Computed values

r2SCAN+U predicts that pauflerite (vanadyl sulfate) has a rms displacement at 298 K (V, a) of 0.067 Å, a rms displacement at 298 K (V, b) of 0.069 Å, a rms displacement at 298 K (V, c) of 0.077 Å, a rms displacement at 298 K (S, a) of 0.074 Å, a rms displacement at 298 K (S, b) of 0.066 Å and a rms displacement at 298 K (S, c) of 0.069 Å.
DFT-r2SCAN predicts that SrCu(OH)₄·H₂O [P2/c] has a rms displacement at 298 K (Sr, a) of 0.120 Å, a rms displacement at 298 K (Sr, b) of 0.098 Å, a rms displacement at 298 K (Sr, c) of 0.098 Å, a rms displacement at 298 K (Cu, a) of 0.104 Å, a rms displacement at 298 K (Cu, b) of 0.092 Å and a rms displacement at 298 K (Cu, c) of 0.112 Å.
DFT-r2SCAN gives CaRhRuO₆ [P-31c] a rms displacement at 298 K (O, c) of 0.103 Å and a rms displacement at 298 K (O, perpendicular to c) of 0.091 Å.
r2SCAN+rVV10 predicts that Al₂Se₂S [Imm2] has a rms displacement at 298 K (Al, a) of 0.100 Å, a rms displacement at 298 K (Al, b) of 0.100 Å, a rms displacement at 298 K (Al, c) of 0.104 Å, a rms displacement at 298 K (Se, a) of 0.094 Å, a rms displacement at 298 K (Se, b) of 0.101 Å and a rms displacement at 298 K (Se, c) of 0.101 Å.